Simulation summary

Tl2Ag2GeTe4 (Fmm2), (010)-oriented surface
functional: r2SCAN+rVV10
surface energy per unit area: 0.29 J/m2

ScRu4Ga3 (Pmmm), (001) surface
functional: r2SCAN
surface energy per unit area: 1.89 J/m2

fibrous red phosphorus (P-1), (001)-oriented surface, top layer P, then 3 P
functional: r2SCAN+rVV10
surface energy per unit area: 0.18 J/m2

LiMgInMo3O12 (P-1), (01-1)-oriented surface, top layer 3 O, then 2 O and LiMgInO
functional: r2SCAN
surface energy per unit area: 0.31 J/m2

Cd3Te2Se (P3m1), (01-14) surface
functional: r2SCAN+rVV10
surface energy per unit area: 0.39 J/m2

Ca4Al6O12Te (I-43m), (111)-oriented surface
functional: r2SCAN
remark: may be polar
surface energy per unit area: 1.41 J/m2

MnNi2Al3 (P4/mmm), (110) surface, 7.9 Å film
functional: optPBE-vdW
remark: doubtful: it includes the strain energy of another functional's geometry
surface energy per unit area: 1.71 J/m2

CoCuSn4 (P4/mmm), (101)-oriented surface, film thickness 10.8 Å
functional: r2SCAN
remark: doubtful: the cells may be in different spin or electronic states, so their differences needn't come from the stated change
surface energy per unit area: 0.61 J/m2

Nb3SbTe3 (P63/m), (10-10)-oriented surface
functional: r2SCAN+rVV10
surface energy per unit area: 0.84 J/m2

RuMo2Se4 (P-1), (101)-oriented surface
functional: r2SCAN
surface energy per unit area: 0.40 J/m2

YCo2Si (Cmcm), (001)-oriented surface, top layer YCo2Si, then YCo2Si
functional: r2SCAN
surface energy per unit area: 1.98 J/m2

ordered In0.5Al0.5P0.5Sb0.5 (R3m), (11-20)-oriented surface, film thickness 4.2 Å
functional: PBEsol
surface energy per unit area: 0.37 J/m2

aragonite-type strontium carbonate, (101)-oriented surface
functional: r2SCAN
surface energy per unit area: 0.53 J/m2

U2PtC2 (I4/mmm), (110)-oriented surface, top layer U2PtC2, then U2PtC2
functional: r2SCAN
surface energy per unit area: 1.36 J/m2

HfNi5 (F-43m), (211) surface
functional: r2SCAN
surface energy per unit area: 2.48 J/m2

Pd2Ni3GeSi3 (Amm2), (010) surface, 10.7 Å film
functional: HSE06
remark: doubtful: it includes the strain energy of another functional's geometry
surface energy per unit area: 1.39 J/m2

Ti4Al7B24 (P6mm), (0001)-oriented surface
functional: r2SCAN
surface energy per unit area: 1.68 J/m2

YCo2Ge2 (I4/mmm), (101)-oriented surface, top layer a half-occupied layer of Y, then Co
functional: r2SCAN
surface energy per unit area: 1.81 J/m2

Sc5Rh2In4 (Pbam), (230)-oriented surface
functional: r2SCAN
surface energy per unit area: 1.43 J/m2

Ti2Al (Pnma), (010)-oriented surface, film thickness 9.0 Å
functional: r2SCAN
surface energy per unit area: 2.09 J/m2

Ni3CuBe2 (P4/mmm), (001)-oriented surface, nonmagnetic calculation
functional: r2SCAN+rVV10
surface energy per unit area: 2.49 J/m2

TiGeO4 (P-421m), (100)-oriented surface
functional: r2SCAN
surface energy per unit area: 0.97 J/m2

Bi2AsTe (R-3m), (0001) surface, ending in half a plane of Te over Bi
functional: r2SCAN+rVV10
surface energy per unit area: 0.48 J/m2

Sr4La5C18 (P4/mmm), (001)-oriented surface
functional: r2SCAN
surface energy per unit area: 0.64 J/m2

La3Co (Pnma), (001)-oriented surface, film thickness 13.0 Å
functional: AM05
remark: doubtful: it includes the strain energy of another functional's geometry
surface energy per unit area: 1.14 J/m2

ScPt4Al3 (R-3m), (11-20)-oriented surface, film thickness 4.3 Å
functional: HSE06
remark: doubtful: it includes the strain energy of another functional's geometry
surface energy per unit area: 1.55 J/m2

In4PAsSb2 (P3m1), (11-20) surface, 4.4 Å film
functional: HISS+SOC
remark: doubtful: it includes the strain energy of another functional's geometry
surface energy per unit area: 0.38 J/m2

Hf8Sn (I4/mmm), (101)-oriented surface, film thickness 7.8 Å
functional: r2SCAN
surface energy per unit area: 2.08 J/m2

ZrTiGe (P4/nmm), (001) surface
functional: r2SCAN
surface energy per unit area: 1.83 J/m2

SrCu3As2 (C2/m), (20-1)-oriented surface
functional: r2SCAN
surface energy per unit area: 0.66 J/m2

Ba3Sc4O9 (R-3), (10-17)-oriented surface
functional: r2SCAN
surface energy per unit area: 1.12 J/m2

wurtzite zinc telluride (P63mc), (21-30)-oriented surface
functional: r2SCAN+rVV10
surface energy per unit area: 0.40 J/m2
experiment: ZnTe (F-43m): surface energy = 0.56 J/m² ((110) face, fracture energy, fracture experiments)